Q: What does HSE06 give for SnSc4C2Sb (space group P-6m2)?
A: The lowest zone-center optical phonon frequency (negative if imaginary) is 61.17 cm^-1.

Q: What does PET-OMat-S (machine-learned potential) give for ordered Al0.5In0.5GaNAs (space group Pm) (+1.5% biaxial strain in the (001) plane)?
A: The lowest zone-center optical phonon frequency (negative if imaginary) is 74.57 cm^-1.

Q: What does r2SCAN give for Nb3Pd2 (space group I4/mmm) (-3% biaxial strain in the (001) plane)?
A: The lowest zone-center optical phonon frequency (negative if imaginary) is 84.99 cm^-1.

Q: What does PBEsol give for Zr3Mg (space group I4/mmm)?
A: The lowest zone-center optical phonon frequency (negative if imaginary) is 109.7 cm^-1, the ρph(300 K) in the ab plane is 49.07 μΩ-cm, the phonon-limited electrical resistivity ρc at 300 K is 55.88 μΩ-cm, the electron-phonon mass enhancement parameter λ is 0.272 and the electron mean free path λ (300 K) is 5.071 nm.

Q: What does HSE06 give for AuNi2MgN (space group P4/mmm)?
A: The lowest zone-center optical phonon frequency (negative if imaginary) is 55.14 cm^-1.

Q: What does PET-MAD-S 1.6 (machine-learned potential) give for cadmium silicon phosphide (space group Pna21)?
A: The lowest zone-center optical phonon frequency (negative if imaginary) is 57.74 cm^-1.

Task: estimate the PBEsol result for NbMo5 (space group P4/mmm).
Answer: lowest zone-center optical phonon frequency (negative if imaginary) 106.2 cm^-1, ρph(300 K) in the ab plane 5.040 μΩ-cm, phonon-limited electrical resistivity ρc at 300 K 5.670 μΩ-cm, electron-phonon mass enhancement parameter λ 0.330 and electron mean free path λ (300 K) 14.71 nm

Q: What does PET-OMat-S (machine-learned potential) give for ScPS (space group P4/nmm)?
A: The lowest zone-center optical phonon frequency (negative if imaginary) is -178.4 cm^-1.

Task: estimate the PET-OMat-S (machine-learned potential) result for In3Al2P4Sb (space group R3m) (on the lattice of In3Ga2P4Sb).
Answer: lowest zone-center optical phonon frequency (negative if imaginary) 30.17 cm^-1

Task: estimate the r2SCAN result for ZrCo2Ge2 (space group I4/mmm) (-1.6% biaxial strain in the (110) plane).
Answer: lowest zone-center optical phonon frequency (negative if imaginary) 145.5 cm^-1

Task: estimate the PET-OMAD-S (machine-learned potential) result for WV2Si2 (space group P4/mbm).
Answer: lowest zone-center optical phonon frequency (negative if imaginary) 91.80 cm^-1

Task: estimate the WC result for IrNbTaHf (space group F-43m).
Answer: lowest zone-center optical phonon frequency (negative if imaginary) 143.7 cm^-1

Task: estimate the PET-OMAD-S (machine-learned potential) result for TaPd2 (space group Immm).
Answer: lowest zone-center optical phonon frequency (negative if imaginary) 116.0 cm^-1

Q: What does PBEsol give for ZnCdSn3O8 (space group Cm) (+1.5% uniaxial strain along [010])?
A: The lowest zone-center optical phonon frequency (negative if imaginary) is 93.66 cm^-1.

Task: estimate the r2SCAN result for Ca4Bi2O (space group I4/mmm).
Answer: lowest zone-center optical phonon frequency (negative if imaginary) 54.65 cm^-1

Q: What does HSE06 give for ordered RbGaSi0.5Ge0.5 (space group P-6m2)?
A: The lowest zone-center optical phonon frequency (negative if imaginary) is 42.36 cm^-1.

Task: estimate the PBEsol+U result for AgCuGa2O4 (space group P-6m2).
Answer: lowest zone-center optical phonon frequency (negative if imaginary) 39.88 cm^-1, mean electronic dielectric constant ε∞ 5.705 and zero-frequency electronic refractive index (directional average) 2.389

Task: estimate the PBEsol result for ordered Mg0.25Cd0.5Hg0.25Se (space group I-42m) (+2.4% biaxial strain in the (001) plane, other dimensions held).
Answer: lowest zone-center optical phonon frequency (negative if imaginary) 37.72 cm^-1

Task: estimate the PBEsol result for PdSi2 (space group Fm-3m).
Answer: lowest zone-center optical phonon frequency (negative if imaginary) 249.2 cm^-1

Q: What does PBEsol give for zinc silicate phase II?
A: The lowest zone-center optical phonon frequency (negative if imaginary) is 101.9 cm^-1, the average κL at 300 K is 9.659 W/(m·K), the κ_lat ⊥ c at 300 K is 9.392 W/(m·K), the lattice thermal conductivity parallel to c (300 K) is 10.19 W/(m·K) and the directionally averaged lattice thermal conductivity at 300 K without isotope scattering is 9.887 W/(m·K).

Task: estimate the SevenNet-l3i5 (machine-learned potential) result for Zr2Ni2Sn (space group Cmmm).
Answer: lowest zone-center optical phonon frequency (negative if imaginary) 65.86 cm^-1

Task: estimate the PBEsol result for ordered Sc0.75Ga0.25N (space group Cmmm).
Answer: lowest zone-center optical phonon frequency (negative if imaginary) 99.51 cm^-1

Q: What does r2SCAN give for CrV4 (space group I4/m)?
A: The lowest zone-center optical phonon frequency (negative if imaginary) is 198.9 cm^-1.

Q: What does PBEsol give for Sn2CGe (space group P63mc) (-3.6% biaxial strain in the (10-10) plane, other dimensions held)?
A: The lowest zone-center optical phonon frequency (negative if imaginary) is 25.92 cm^-1.

Task: estimate the HSE06 result for cobalt(II) sulfide (space group P63/mmc) (on the lattice of TaS) (remark: doubtful).
Answer: lowest zone-center optical phonon frequency (negative if imaginary) -287.5 cm^-1

Task: estimate the PBEsol result for Sn3NO4F3 (space group R3).
Answer: lowest zone-center optical phonon frequency (negative if imaginary) 46.07 cm^-1, mean electronic dielectric constant ε∞ 3.720 and zero-frequency electronic refractive index (directional average) 1.929

Q: What does PBEsol give for ordered MgHf0.5Ti0.5O3 (space group R3) (+1.5% uniaxial strain along [0001], other dimensions held)?
A: The lowest zone-center optical phonon frequency (negative if imaginary) is 183.5 cm^-1, the mean electronic dielectric constant ε∞ is 4.721, the zero-frequency electronic refractive index (directional average) is 2.173 and the refractive index difference ne − no is -0.044.

Task: estimate the PET-OMat-S+D3(BJ) (machine-learned potential) result for InSiTe2S (space group C2) (at 0.5 GPa).
Answer: lowest zone-center optical phonon frequency (negative if imaginary) 30.57 cm^-1

Q: What does r2SCAN give for Zn2Hg5Te7 (space group I-4m2)?
A: The lowest zone-center optical phonon frequency (negative if imaginary) is 14.78 cm^-1, the average κL at 300 K is 1.070 W/(m·K), the κ_lat ⊥ c at 300 K is 1.227 W/(m·K) and the directionally averaged lattice thermal conductivity at 300 K without isotope scattering is 1.075 W/(m·K).

Q: What does PET-MAD-S 1.6 (machine-learned potential) give for GaZn2Sc3 (space group P-3m1)?
A: The lowest zone-center optical phonon frequency (negative if imaginary) is 84.22 cm^-1.

Q: What does r2SCAN give for Zr6Zn2AlIn3 (space group I4mm)?
A: The lowest zone-center optical phonon frequency (negative if imaginary) is 77.89 cm^-1.

Task: estimate the PBEsol result for Rh3Nb2Ti (space group P4/mmm).
Answer: lowest zone-center optical phonon frequency (negative if imaginary) 85.82 cm^-1